Compound	Symmetry	System	Functional	Result
W4Ni5Pt3	P2	neutral Ni vacancy, Ni-rich	r2SCAN	formation energy 1.82 eV
V2O5	P42/mbc	(111) surface	r2SCAN	adsorption energy of whole CH4 in r2SCAN -0.08 eV